Within r2SCAN, Y₄IrSi₇ (space group Cmcm, #63) (far configuration) is found to have a d_min(Ir–Ir) of 4.669 Å.